Calculated properties

compound	space group	method	result
Co5Ni2In11	F222	r2SCAN	volume of the conventional unit cell 1300 Å³; number of formula units Z 4; volume per atom 18.06 Å³
C2 Nb1 Zr1	R-3m	PBEsol	volume of the conventional unit cell (hexagonal axes, 12 atoms) 141.5 Å³
Co2 Si2 Yb1	I4/mmm	r2SCAN	volume of the conventional unit cell (10 atoms) 142.6 Å³
Si4 Ta1 V1	P2	PET-OMAD-S (machine-learned potential)	volume of the conventional unit cell (18 atoms) 242.1 Å³
Co1 O4 Pt1 Zn1	Imma	r2SCAN	volume of the conventional unit cell (28 atoms) 309.9 Å³
Bi2 Rh1	P2_1/c	r²SCAN+rVV10	volume of the conventional unit cell 292.9 Å³; number of atoms in the cell 12; volume per atom 24.41 Å³
As1 Cu3 K2 P1 Rb1	R3m	LDA	volume of the conventional unit cell (hexagonal axes, Z = 3) 534.3 Å³; volume per atom 22.26 Å³
Co1 Cs2 F6 Fe1	P-3m1	PBE+U	volume of the conventional unit cell (10 atoms) 191.7 Å³; volume per atom 19.17 Å³
I3 In1 Li2	Cmcm	vdW-DF3-opt2	volume of the conventional unit cell (Z = 4) 743.8 Å³
Hf1 O8 Ti1 Zr2	I-42m	PET-OMat-S (machine-learned potential)	volume of the conventional unit cell 269.2 Å³; number of formula units Z 2
ordered RbGa0.5Al0.5F3	Fm-3m	r2SCAN	volume of the conventional unit cell 642.0 Å³; number of atoms in the cell 40; volume per atom 16.05 Å³
Fr2KSb	F-43m	r²SCAN+rVV10	volume of the conventional unit cell 733.4 Å³; number of formula units Z 4
B2 TiAl	Pm-3m	EAM (force field)	volume of the conventional unit cell 35.23 Å³; number of atoms in the cell 2
In3GaN4	Cm	r2SCAN	volume of the conventional unit cell (16 atoms) 231.8 Å³
wurtzite GaSb	P63mc	PBE+D3	volume of the conventional unit cell 119.0 Å³; number of atoms in the cell 4
Mo1 N3 Ti1 Zr1	P312	PET-OMat-S (machine-learned potential)	volume of the conventional unit cell 129.5 Å³; number of atoms in the cell 12; volume per atom 10.79 Å³